slab of platinum on cobalt on rhodium (111) subjected to +2 percent strain | PBE | d-band centre position E_d -2.55 eV | minimum energy change for swapping with a second-layer atom 0.78 eV | OH scaling-relation residual 0.33 eV | ORR overpotential 0.461 V | hydrogen overpotential 0.02 V